Compound & Symmetry & Theory & Result & experiment \\
\hline
tetragonal Zr$_{4}$NbIn$_{3}$ & I4/mcm & r²SCAN & formation energy relative to the convex hull 27 meV/atom; E$_{coh}$ per atom 4.87 eV/atom; density of states at the Fermi level 0.57 per eV per atom; unrenormalized Sommerfeld coefficient γ$_{0}$ 10.80 mJ/(mol K²); calculated density 7.56 g cm⁻³ & - \\
LaMg7Cu5 & Imm2 & r²SCAN & formation energy relative to the convex hull 49 meV/atom; E$_{coh}$ per atom 2.80 eV/atom; density of states at the Fermi level 0.49 per eV per atom; unrenormalized Sommerfeld coefficient γ$_{0}$ 15.1 mJ/(mol K²); calculated density 4.44 g cm⁻³ & - \\
TlCeBr6 & R-3 & r²SCAN+rVV10 & formation energy relative to the convex hull 88 meV/atom; E$_{coh}$ per atom 3.24 eV/atom; density of states at the Fermi level 0.31 per eV per atom; unrenormalized Sommerfeld coefficient γ$_{0}$ 5.84 mJ/(mol K²); calculated density 5.14 g cm⁻³; formation energy with SOC -1.281 eV/atom & - \\
tetragonal Rb$_{4}$NpSe$_{5}$ & I4 & r²SCAN+rVV10 & formation energy relative to the convex hull 144 meV/atom; E$_{coh}$ per atom 3.44 eV/atom; density of states at the Fermi level 0.56 per eV per atom; unrenormalized Sommerfeld coefficient γ$_{0}$ 13.3 mJ/(mol K²); calculated density 4.50 g cm⁻³; formation energy with SOC -1.276 eV/atom & - \\
orthorhombic Ti$_{6}$RhGa & Amm2 & r²SCAN & formation energy relative to the convex hull 78 meV/atom; E$_{coh}$ per atom 4.89 eV/atom; density of states at the Fermi level 0.71 per eV per atom; unrenormalized Sommerfeld coefficient γ$_{0}$ 13.44 mJ/(mol K²); calculated density 5.87 g cm⁻³ & - \\
rhombohedral Ba$_{6}$Ga$_{5}$N & R$\bar{3}$c & r²SCAN & formation energy relative to the convex hull 0.0 meV/atom; E$_{coh}$ per atom 3.17 eV/atom; density of states at the Fermi level 0.55 per eV per atom; unrenormalized Sommerfeld coefficient γ$_{0}$ 15.5 mJ/(mol K²); calculated density 5.21 g cm⁻³ & density 5.21 g/cm³ (trigonal, calculated from X-ray cell) \\
tetragonal Ca$_{2}$Au$_{3}$GaAl$_{4}$ & P$\bar{4}$m2 & r²SCAN & formation energy relative to the convex hull 25 meV/atom; E$_{coh}$ per atom 3.80 eV/atom; density of states at the Fermi level 0.41 per eV per atom; unrenormalized Sommerfeld coefficient γ$_{0}$ 9.6 mJ/(mol K²); calculated density 7.05 g cm⁻³; formation energy with SOC -0.659 eV/atom & - \\
Sc3Co8Cu & R3m & r²SCAN & formation energy relative to the convex hull 27 meV/atom; E$_{coh}$ per atom 4.67 eV/atom; density of states at the Fermi level 0.90 per eV per atom; unrenormalized Sommerfeld coefficient γ$_{0}$ 25.6 mJ/(mol K²); calculated density 7.01 g cm⁻³ & - \\
Hf4InSnB2 & P-6m2 & r²SCAN & formation energy relative to the convex hull 69 meV/atom; E$_{coh}$ per atom 6.01 eV/atom; density of states at the Fermi level 0.39 per eV per atom; unrenormalized Sommerfeld coefficient γ$_{0}$ 7.28 mJ/(mol K²); calculated density 10.69 g cm⁻³; formation energy with SOC -0.577 eV/atom & - \\
hexagonal Y$_{3}$IrIn$_{5}$ & P$\bar{6}$2m & r²SCAN & formation energy relative to the convex hull 0.0 meV/atom; E$_{coh}$ per atom 4.20 eV/atom; density of states at the Fermi level 0.33 per eV per atom; unrenormalized Sommerfeld coefficient γ$_{0}$ 7.02 mJ/(mol K²); calculated density 7.93 g cm⁻³; formation energy with SOC -0.707 eV/atom & - \\
monoclinic PtCu$_{2}$Au$_{6}$ & C2/m & r²SCAN & formation energy relative to the convex hull 48 meV/atom; E$_{coh}$ per atom 3.79 eV/atom; density of states at the Fermi level 0.31 per eV per atom; unrenormalized Sommerfeld coefficient γ$_{0}$ 6.57 mJ/(mol K²); calculated density 17.39 g cm⁻³; formation energy with SOC -0.018 eV/atom & - \\
tetragonal VNi$_{12}$Sn$_{3}$ & P4/mmm & r²SCAN & formation energy relative to the convex hull 5 meV/atom; E$_{coh}$ per atom 4.55 eV/atom; density of states at the Fermi level 0.27 per eV per atom; unrenormalized Sommerfeld coefficient γ$_{0}$ 10.4 mJ/(mol K²); calculated density 9.52 g cm⁻³; formation energy with SOC -0.152 eV/atom & - \\
tetragonal La$_{2}$SnBi$_{4}$ & I4/mmm & r²SCAN+rVV10 & formation energy relative to the convex hull 108 meV/atom; E$_{coh}$ per atom 3.81 eV/atom; density of states at the Fermi level 0.59 per eV per atom; unrenormalized Sommerfeld coefficient γ$_{0}$ 9.73 mJ/(mol K²); calculated density 8.90 g cm⁻³; formation energy with SOC -0.658 eV/atom & - \\
rhombohedral Ca$_{2}$Ag$_{2}$Zn$_{15}$ & R$\bar{3}$m & r²SCAN & formation energy relative to the convex hull 8 meV/atom; E$_{coh}$ per atom 1.89 eV/atom; density of states at the Fermi level 0.30 per eV per atom; unrenormalized Sommerfeld coefficient γ$_{0}$ 13.7 mJ/(mol K²); calculated density 6.92 g cm⁻³ & - \\
CoIrTe6 & R-3 & r²SCAN & formation energy relative to the convex hull 96 meV/atom; E$_{coh}$ per atom 3.30 eV/atom; density of states at the Fermi level 0.37 per eV per atom; unrenormalized Sommerfeld coefficient γ$_{0}$ 7.04 mJ/(mol K²); calculated density 8.69 g cm⁻³; formation energy with SOC -0.114 eV/atom & - \\
tetragonal VFe$_{3}$Pt$_{12}$ & P4/mmm & r²SCAN & formation energy relative to the convex hull 0.0 meV/atom; E$_{coh}$ per atom 5.79 eV/atom; density of states at the Fermi level 0.69 per eV per atom; unrenormalized Sommerfeld coefficient γ$_{0}$ 25.9 mJ/(mol K²); calculated density 18.09 g cm⁻³; formation energy with SOC -0.343 eV/atom & - \\
Ni3RhPt4 & I4/mmm & r²SCAN & formation energy relative to the convex hull 17 meV/atom; E$_{coh}$ per atom 5.36 eV/atom; density of states at the Fermi level 1.16 per eV per atom; unrenormalized Sommerfeld coefficient γ$_{0}$ 21.84 mJ/(mol K²); calculated density 16.25 g cm⁻³; formation energy with SOC -0.092 eV/atom & - \\
tetragonal Sr$_{2}$Mg$_{4}$Au$_{3}$Zn & P$\bar{4}$m2 & r²SCAN & formation energy relative to the convex hull 67 meV/atom; E$_{coh}$ per atom 2.72 eV/atom; density of states at the Fermi level 0.49 per eV per atom; unrenormalized Sommerfeld coefficient γ$_{0}$ 11.6 mJ/(mol K²); calculated density 6.45 g cm⁻³; formation energy with SOC -0.512 eV/atom & - \\
tetragonal Ca$_{5}$In$_{2}$As & I4/mcm & r²SCAN & formation energy relative to the convex hull 127 meV/atom; E$_{coh}$ per atom 2.90 eV/atom; density of states at the Fermi level 0.46 per eV per atom; unrenormalized Sommerfeld coefficient γ$_{0}$ 8.56 mJ/(mol K²); calculated density 3.46 g cm⁻³ & - \\
monoclinic Ba$_{2}$CuZn$_{2}$ & C2/m & r²SCAN & formation energy relative to the convex hull 51 meV/atom; E$_{coh}$ per atom 2.30 eV/atom; density of states at the Fermi level 0.72 per eV per atom; unrenormalized Sommerfeld coefficient γ$_{0}$ 8.45 mJ/(mol K²); calculated density 5.18 g cm⁻³ & - \\
Zr4InC2Sb & P-6m2 & r²SCAN & formation energy relative to the convex hull 28 meV/atom; E$_{coh}$ per atom 6.23 eV/atom; density of states at the Fermi level 0.34 per eV per atom; unrenormalized Sommerfeld coefficient γ$_{0}$ 6.48 mJ/(mol K²); calculated density 7.13 g cm⁻³; formation energy with SOC -0.864 eV/atom & - \\
Ca4AgBi & C2/c & r²SCAN & formation energy relative to the convex hull 94 meV/atom; E$_{coh}$ per atom 2.73 eV/atom; density of states at the Fermi level 0.46 per eV per atom; unrenormalized Sommerfeld coefficient γ$_{0}$ 6.48 mJ/(mol K²); calculated density 3.90 g cm⁻³; formation energy with SOC -0.476 eV/atom & - \\
rhombohedral BaCaAu$_{4}$In$_{2}$ & R$\bar{3}$m & r²SCAN & formation energy relative to the convex hull 75 meV/atom; E$_{coh}$ per atom 3.45 eV/atom; density of states at the Fermi level 0.49 per eV per atom; unrenormalized Sommerfeld coefficient γ$_{0}$ 9.20 mJ/(mol K²); calculated density 9.92 g cm⁻³; formation energy with SOC -0.623 eV/atom & - \\
cubic La$_{21}$Mo$_{8}$C$_{12}$Bi$_{7}$ & Fm$\bar{3}$m & r²SCAN & formation energy relative to the convex hull 0.0 meV/atom; E$_{coh}$ per atom 5.51 eV/atom; density of states at the Fermi level 0.59 per eV per atom; unrenormalized Sommerfeld coefficient γ$_{0}$ 66.2 mJ/(mol K²); calculated density 7.20 g cm⁻³; formation energy with SOC -0.605 eV/atom & - \\